Computed values

formula & symmetry & theory & result \\
\hline
trichromium silicide & Pm$\bar{3}$n & DFT-r2SCAN & unit cell volume (Z = 2) 89.46 Å³ \\
Cd$_{2}$Sn$_{2}$AsBiSb$_{2}$ & C2 & DFT-r2SCAN & unit cell volume (Z = 2) 542.9 Å³ \\
silicon ditelluride & Ibam & DFT-r2SCAN & unit cell volume 450.8 Å³; number of atoms in the cell 12 \\
La3N2S & C2/m & MACE-MPA-0 (machine-learned potential) & unit cell volume 249.7 Å³; number of formula units Z 2; volume per atom 20.80 Å³ \\
kesterite AZTS & - & DFT (LDA) & unit cell volume 346.3 Å³; number of atoms in the cell 16; volume per atom 21.64 Å³ \\
MgBeAl$_{3}$B$_{7}$ & P$\bar{6}$m2 & DFT-r2SCAN & unit cell volume 106.9 Å³; number of atoms in the cell 12 \\
Sr$_{3}$CdIn$_{2}$ & P4/mmm & r2SCAN+D4 & unit cell volume (Z = 1) 198.0 Å³ \\
Cs$_{4}$Cu$_{4}$Tl$_{4}$BiSb$_{3}$ & R3m & PET-OMat-S (machine-learned potential) & unit cell volume (hexagonal axes) 1680 Å³; number of atoms in the cell 48 \\
Cu$_{5}$AgAl$_{9}$ & C2 & PET-OMAD-S (machine-learned potential) & unit cell volume (Z = 2) 426.8 Å³ \\
Ta3Nb3CN5 & P4mm & DFT-PBEsol & unit cell volume 126.9 Å³; number of formula units Z 1 \\
Sr$_{3}$CaSn$_{2}$O$_{8}$ & Pm & r2SCAN+D3(BJ)-ATM & unit cell volume 199.6 Å³; number of formula units Z 1 \\
Al2Rh & P4/mmm & WC & unit cell volume (3 atoms) 50.18 Å³; volume per atom 16.73 Å³ \\
Al$_{3}$GaAs$_{4}$ & P$\bar{4}$3m & DFT-r2SCAN & unit cell volume 182.7 Å³; number of formula units Z 1; volume per atom 22.84 Å³ \\
Mg$_{2}$BeAs$_{2}$ & P3m1 & r2SCAN+rVV10 & unit cell volume 96.10 Å³; number of atoms in the cell 5; volume per atom 19.22 Å³ \\
Sr$_{9}$Bi$_{3}$N$_{2}$ & P$\bar{3}$m1 & r2SCAN+rVV10 & unit cell volume (Z = 1) 437.5 Å³ \\
TaTiCo$_{6}$ & Pmm2 & EAM (force field) & unit cell volume (Z = 1) 99.41 Å³ \\
common salt & - & DFT-r2SCAN & unit cell volume (Z = 4) 174.3 Å³; volume per atom 21.79 Å³ \\
CeNi2Al & P63/mmc & DFT-r2SCAN & unit cell volume 133.6 Å³; number of formula units Z 2 \\
GaAl$_{5}$Te$_{9}$ & Cm & DFT-r2SCAN & unit cell volume 980.7 Å³; number of atoms in the cell 30; volume per atom 32.69 Å³ \\
YbRuO3 & Pnma & SevenNet-0 (machine-learned potential) & unit cell volume (Z = 4) 226.6 Å³ \\
Na2YCuI5Br & P1 & DFT-HSE06 & unit cell volume 378.7 Å³; number of atoms in the cell 10 \\
In2Al3As3Bi2 & R3m & DFT-PBEsol & unit cell volume (hexagonal axes) 847.5 Å³; number of atoms in the cell 30 \\
strontium copper tellurate & I4/m & r2SCAN+U+rVV10 & unit cell volume 248.4 Å³; number of formula units Z 2 \\
PbSnSSe & R3m & DFT-PBE & unit cell volume (hexagonal axes) 328.5 Å³; number of formula units Z 3 \\